Simulation summary

crystal	symmetry	theory	density of electronic states at εF [per eV per atom]
CuAu4Zn5	P4/mmm	DFT (r2SCAN)	0.23